DFT results

With DFT-r2SCAN, we obtain for CaLaCo4Ge4 (P4/mmm) an energy above the convex hull of 8 meV atom⁻¹, an E_coh of 4.50 eV/atom, a DOS at E_F of 0.51 per eV per atom, an unrenormalized Sommerfeld coefficient γ_0 of 11.9 mJ/(mol K²) and a density ρ of 6.96 g/cc.
With DFT-r2SCAN, we obtain for Sr2PdZnGa2 (Ibam) an energy above the convex hull of 63 meV atom⁻¹, an E_coh of 3.00 eV/atom, a DOS at E_F of 0.62 per eV per atom, an unrenormalized Sommerfeld coefficient γ_0 of 8.76 mJ/(mol K²) and a density ρ of 5.51 g/cc.
Calculations on CuZnGa6 (C2/m) with DFT-r2SCAN yield an energy above the convex hull of 75 meV atom⁻¹, an E_coh of 2.77 eV/atom, a DOS at E_F of 0.27 per eV per atom, an unrenormalized Sommerfeld coefficient γ_0 of 5.12 mJ/(mol K²) and a density ρ of 6.73 g/cc.
Calculations on HgCd4Te5 (R3m) with r2SCAN+rVV10 yield a S_vib(50 K) of 122 J/(mol K), a S_vib(100 K) of 243 J/(mol K), a S_vib(200 K) of 399 J/(mol K), a S_vib(298 K) of 495 J/(mol K), a S_vib(600 K) of 667 J/(mol K) and a S_vib(1000 K) of 794 J/(mol K).
With DFT-r2SCAN, we obtain for AlCrSe3 (Pnma) a heat capacity at constant volume (50 K) of 31.5 J/(mol K), a heat capacity at constant volume (100 K) of 69.5 J/(mol K), a heat capacity at constant volume (200 K) of 103.0 J/(mol K), a heat capacity at constant volume (298 K) of 113.5 J/(mol K), a heat capacity at constant volume (600 K) of 122.0 J/(mol K) and a heat capacity at constant volume (1000 K) of 123.5 J/(mol K).
With r2SCAN+rVV10, we obtain for Ga2CrTe4 (P-3m1) an energy above the convex hull of 43 meV atom⁻¹, an E_coh of 3.21 eV/atom, a DOS at E_F of 0.35 per eV per atom, an unrenormalized Sommerfeld coefficient γ_0 of 5.81 mJ/(mol K²), a density ρ of 5.65 g/cc and a formation energy with SOC of -0.368 eV/atom.
Calculations on MoRh (Cmmm) with PBEsol+DMFT yield a Sommerfeld parameter γ of 5.226 mJ/(mol K²).
With DFT-r2SCAN, we obtain for PtTiO4 (I41md) a heat capacity at constant volume (50 K) of 12.0 J/(mol K), a heat capacity at constant volume (100 K) of 39.0 J/(mol K), a heat capacity at constant volume (200 K) of 82.2 J/(mol K), a heat capacity at constant volume (298 K) of 108.6 J/(mol K), a heat capacity at constant volume (600 K) of 136.8 J/(mol K) and a heat capacity at constant volume (1000 K) of 144.6 J/(mol K).